{"compound": "lanthanum lutetium oxide", "space_group": "R-3", "system": "calculated at 600 K", "method": "DFT-r2SCAN", "heat-carrier mean free path (median) [nm]": 28, "median group velocity of heat-carrying phonons [km/s]": 2.4, "thermal-conductivity-weighted median phonon lifetime [ps]": 9.5}
{"compound": "manganese metasilicate", "space_group": "Pbcn", "system": "calculated at 300 K", "method": "r2SCAN+U", "heat-carrier mean free path (median) [nm]": 2.5, "median group velocity of heat-carrying phonons [km/s]": 2.4, "thermal-conductivity-weighted median phonon lifetime [ps]": 1.1}
{"compound": "Nb2Ir2InSb", "space_group": "I-42d", "system": "at 600 K", "method": "DFT-r2SCAN", "heat-carrier mean free path (median) [nm]": 39, "median group velocity of heat-carrying phonons [km/s]": 2.5, "thermal-conductivity-weighted median phonon lifetime [ps]": 13}
{"compound": "ErBi2O4Br", "space_group": "P4/mmm", "system": "calculated at 600 K", "method": "DFT-r2SCAN", "heat-carrier mean free path (median) [nm]": 14, "median group velocity of heat-carrying phonons [km/s]": 2.1, "thermal-conductivity-weighted median phonon lifetime [ps]": 6.4}
{"compound": "MnGe(BO3)2", "space_group": "R-3", "system": "at 600 K", "method": "r2SCAN+U", "heat-carrier mean free path (median) [nm]": 17, "median group velocity of heat-carrying phonons [km/s]": 4.2, "thermal-conductivity-weighted median phonon lifetime [ps]": 3.8}
{"compound": "In3AsSe3", "space_group": "Pmn21", "system": "calculated at 300 K", "method": "r2SCAN+rVV10", "heat-carrier mean free path (median) [nm]": 22, "median group velocity of heat-carrying phonons [km/s]": 1.4, "thermal-conductivity-weighted median phonon lifetime [ps]": 17}
{"compound": "21R-silicon carbide", "system": "calculated at 300 K", "method": "DFT-r2SCAN", "heat-carrier mean free path (median) [nm]": 580, "median group velocity of heat-carrying phonons [km/s]": 7.2, "thermal-conductivity-weighted median phonon lifetime [ps]": 82}
{"compound": "CuIn2AsTe2", "space_group": "I-4m2", "system": "calculated at 300 K", "method": "r2SCAN+rVV10", "heat-carrier mean free path (median) [nm]": 130, "median group velocity of heat-carrying phonons [km/s]": 1.9, "thermal-conductivity-weighted median phonon lifetime [ps]": 63}
{"compound": "Sr2TmTaO6", "space_group": "P21/c", "system": "calculated at 600 K", "method": "DFT-r2SCAN", "heat-carrier mean free path (median) [nm]": 8.5, "median group velocity of heat-carrying phonons [km/s]": 2.7, "thermal-conductivity-weighted median phonon lifetime [ps]": 3.2}
{"compound": "Zr3N4", "space_group": "Pnma", "system": "at 300 K", "method": "DFT-r2SCAN", "heat-carrier mean free path (median) [nm]": 11, "median group velocity of heat-carrying phonons [km/s]": 2.9, "thermal-conductivity-weighted median phonon lifetime [ps]": 3.8}
{"compound": "Sb3O4F", "space_group": "P21/c", "system": "calculated at 600 K", "method": "DFT-r2SCAN", "heat-carrier mean free path (median) [nm]": 8.6, "median group velocity of heat-carrying phonons [km/s]": 1.5, "thermal-conductivity-weighted median phonon lifetime [ps]": 5.2}
{"compound": "YZn3N3", "space_group": "P63/mmc", "system": "calculated at 300 K", "method": "DFT-r2SCAN", "heat-carrier mean free path (median) [nm]": 13, "median group velocity of heat-carrying phonons [km/s]": 3.0, "thermal-conductivity-weighted median phonon lifetime [ps]": 4.9}
{"compound": "lead bismuth niobate", "space_group": "Cmc21", "system": "calculated at 300 K", "method": "DFT-r2SCAN", "heat-carrier mean free path (median) [nm]": 1.1, "median group velocity of heat-carrying phonons [km/s]": 1.8, "thermal-conductivity-weighted median phonon lifetime [ps]": 0.66}
{"compound": "K2Nd2IrO7", "space_group": "R-3c", "system": "calculated at 300 K", "method": "DFT-r2SCAN", "heat-carrier mean free path (median) [nm]": 38, "median group velocity of heat-carrying phonons [km/s]": 2.3, "thermal-conductivity-weighted median phonon lifetime [ps]": 12}
{"compound": "Cu2ZnMnS4", "space_group": "I-42m", "system": "calculated at 300 K", "method": "DFT-r2SCAN", "heat-carrier mean free path (median) [nm]": 150, "median group velocity of heat-carrying phonons [km/s]": 2.5, "thermal-conductivity-weighted median phonon lifetime [ps]": 58}
{"compound": "Ni2CoTeO6", "space_group": "R3", "system": "calculated at 300 K", "method": "r2SCAN+U", "heat-carrier mean free path (median) [nm]": 61, "median group velocity of heat-carrying phonons [km/s]": 3.4, "thermal-conductivity-weighted median phonon lifetime [ps]": 15}
{"compound": "ZnSnAsP", "space_group": "R3m", "system": "calculated at 600 K", "method": "DFT-r2SCAN", "heat-carrier mean free path (median) [nm]": 120, "median group velocity of heat-carrying phonons [km/s]": 2.3, "thermal-conductivity-weighted median phonon lifetime [ps]": 47}
{"compound": "Mg2HfO4", "space_group": "C2/m", "system": "at 600 K", "method": "DFT-r2SCAN", "heat-carrier mean free path (median) [nm]": 42, "median group velocity of heat-carrying phonons [km/s]": 3.5, "thermal-conductivity-weighted median phonon lifetime [ps]": 11}
{"compound": "LaScTe3", "space_group": "Pnma", "system": "calculated at 600 K", "method": "r2SCAN+rVV10", "heat-carrier mean free path (median) [nm]": 5.6, "median group velocity of heat-carrying phonons [km/s]": 1.5, "thermal-conductivity-weighted median phonon lifetime [ps]": 3.5}
{"compound": "FeGeOS", "space_group": "Pca21", "system": "calculated at 300 K", "method": "DFT-r2SCAN", "heat-carrier mean free path (median) [nm]": 19, "median group velocity of heat-carrying phonons [km/s]": 1.9, "thermal-conductivity-weighted median phonon lifetime [ps]": 9.4}
{"compound": "Hf3SiO8", "space_group": "P-43m", "system": "calculated at 300 K", "method": "DFT-r2SCAN", "heat-carrier mean free path (median) [nm]": 18, "median group velocity of heat-carrying phonons [km/s]": 2.9, "thermal-conductivity-weighted median phonon lifetime [ps]": 6.4}
{"compound": "NaCrSe2", "space_group": "R-3m", "system": "calculated at 600 K", "method": "DFT-r2SCAN", "heat-carrier mean free path (median) [nm]": 9.2, "median group velocity of heat-carrying phonons [km/s]": 2.3, "thermal-conductivity-weighted median phonon lifetime [ps]": 4.0}
{"compound": "tetragonal CsAuBr3 perovskite", "space_group": "I4/mmm", "system": "at 300 K", "method": "r2SCAN+rVV10", "heat-carrier mean free path (median) [nm]": 4.2, "median group velocity of heat-carrying phonons [km/s]": 1.3, "thermal-conductivity-weighted median phonon lifetime [ps]": 3.3}
{"compound": "CuGaSnSe4", "space_group": "I-4", "system": "calculated at 600 K", "method": "r2SCAN+rVV10", "heat-carrier mean free path (median) [nm]": 37, "median group velocity of heat-carrying phonons [km/s]": 1.9, "thermal-conductivity-weighted median phonon lifetime [ps]": 19}
{"compound": "LiCrSnS4", "space_group": "Imma", "system": "calculated at 600 K", "method": "DFT-r2SCAN", "heat-carrier mean free path (median) [nm]": 49, "median group velocity of heat-carrying phonons [km/s]": 2.8, "thermal-conductivity-weighted median phonon lifetime [ps]": 16}
{"compound": "BiNbO4", "space_group": "Pnna", "system": "at 300 K", "method": "DFT-r2SCAN", "heat-carrier mean free path (median) [nm]": 6.3, "median group velocity of heat-carrying phonons [km/s]": 2.0, "thermal-conductivity-weighted median phonon lifetime [ps]": 4.2}
{"compound": "alpha-strontium aluminate", "system": "calculated at 300 K", "method": "DFT-r2SCAN", "heat-carrier mean free path (median) [nm]": 30, "median group velocity of heat-carrying phonons [km/s]": 3.1, "thermal-conductivity-weighted median phonon lifetime [ps]": 9.6}
{"compound": "Ba2AgBi", "space_group": "Fm-3m", "system": "calculated at 300 K", "method": "r2SCAN+rVV10", "heat-carrier mean free path (median) [nm]": 5.8, "median group velocity of heat-carrying phonons [km/s]": 1.1, "thermal-conductivity-weighted median phonon lifetime [ps]": 5.4}
{"compound": "BiInS3", "space_group": "Pnma", "system": "calculated at 300 K", "method": "r2SCAN+rVV10", "heat-carrier mean free path (median) [nm]": 21, "median group velocity of heat-carrying phonons [km/s]": 1.5, "thermal-conductivity-weighted median phonon lifetime [ps]": 14}
{"compound": "orthorhombic neodymium manganite", "system": "calculated at 600 K", "method": "r2SCAN+U", "heat-carrier mean free path (median) [nm]": 16, "median group velocity of heat-carrying phonons [km/s]": 2.9, "thermal-conductivity-weighted median phonon lifetime [ps]": 4.7}
{"compound": "LiScO2", "space_group": "I41/amd", "system": "at 300 K", "method": "DFT-r2SCAN", "heat-carrier mean free path (median) [nm]": 37, "median group velocity of heat-carrying phonons [km/s]": 5.2, "thermal-conductivity-weighted median phonon lifetime [ps]": 4.8}
{"compound": "Li16Nb2ON8", "space_group": "R-3", "system": "calculated at 300 K", "method": "DFT-r2SCAN", "heat-carrier mean free path (median) [nm]": 26, "median group velocity of heat-carrying phonons [km/s]": 5.2, "thermal-conductivity-weighted median phonon lifetime [ps]": 4.1}